Simulation summary

## NiAl (space group P213, no. 198)
MACE-MPA-0 (machine-learned potential) results
unit-cell volume: 98.19 Å³
number of formula units Z: 4

## Ni11Be9 (space group C2/m, no. 12)
DFT-r2SCAN results
unit cell volume (40 atoms): 356.4 Å³

## HfRuVSi2 (space group I-4m2, no. 119)
DFT (LDA) results
remark: doubtful
unit-cell volume: 146.7 Å³
number of atoms in the cell: 10

## NaPuO3 (space group Pnma)
r2SCAN+U results
unit cell volume (20 atoms): 274.4 Å³

## Ba3MgTa2O9 (space group P63/mmc, no. 194)
DFT-HSE06 results
conventional cell volume (Z = 2): 428.1 Å³

## Hf2ZrTiN4 (space group C2/m, no. 12)
MACE-MPA-0 (machine-learned potential) results
unit cell volume: 182.0 Å³
number of atoms in the cell: 16

## LiPdBe (space group P4mm, no. 99)
DFT-r2SCAN results
unit cell volume: 161.0 Å³
number of formula units Z: 4

## Sc8Ge4TeSe3 (space group R-3m)
r2SCAN+SOC results
cell volume V (hexagonal axes): 1035 Å³
number of atoms in the cell: 48

## Mg3Cd2Zn3O8 (space group Cm, no. 8)
PET-OMat-S (machine-learned potential) results
unit cell volume: 429.5 Å³
number of formula units Z: 2
volume per atom: 13.42 Å³

## MgZn4Se4S (space group C2, no. 5)
PET-OMAD-S (machine-learned potential) results
unit cell volume: 448.0 Å³
number of formula units Z: 2
volume per atom: 22.40 Å³

## Nb3TeBr4Cl3 (space group P3m1, no. 156)
r2SCAN+rVV10 results
cell volume: 288.2 Å³
number of formula units Z: 1

## Ca4AuGa3 (space group Pmm2)
DFT-r2SCAN results
volume of the unit cell: 206.0 Å³
number of atoms in the cell: 8
volume per atom: 25.75 Å³

## Zn2GeO4 (space group I-42m, no. 121)
DFT-r2SCAN results
cell volume (14 atoms): 183.1 Å³
volume per atom: 13.08 Å³

## TiMo3C2N2 (space group P3m1, no. 156)
DFT-PBEsol results
unit cell volume (8 atoms): 79.87 Å³

## La2NiVO6 (space group P-1)
r2SCAN+U results
volume of the conventional unit cell: 119.1 Å³
number of formula units Z: 1

## Nb6V3O11 (space group P-3m1)
r2SCAN+U results
unit-cell volume (Z = 1): 247.2 Å³

## LaAgSi (space group P63mc)
DFT-r2SCAN results
volume of the conventional unit cell: 142.0 Å³
number of atoms in the cell: 6
volume per atom: 23.67 Å³

## MgZnSi (space group F-43m, no. 216)
GAM results
unit cell volume: 212.6 Å³
number of formula units Z: 4
volume per atom: 17.71 Å³

## rhombohedral Bi (space group R-3m, no. 166)
DFT-PBEsol results
unit cell volume (hexagonal axes, 6 atoms): 206.7 Å³
volume per atom: 34.45 Å³

## wurtzite GeC
r2SCAN+D3(BJ) results
unit cell volume: 47.85 Å³
number of formula units Z: 2
volume per atom: 11.96 Å³

## K2Th5Si12 (space group Immm, no. 71)
DFT-PBE results
unit-cell volume: 853.9 Å³
number of atoms in the cell: 38

## NaCr3O8 (space group C2/m, no. 12)
r2SCAN+U results
unit cell volume (Z = 2): 314.6 Å³

## Ti2PtAl5 (space group Cmmm, no. 65)
DFT-PBEsol results
conventional cell volume (16 atoms): 240.9 Å³
volume per atom: 15.05 Å³

## SrLa2Mg9 (space group R-3m, no. 166)
DFT-r2SCAN results
unit cell volume (hexagonal axes, 36 atoms): 1015 Å³
volume per atom: 28.20 Å³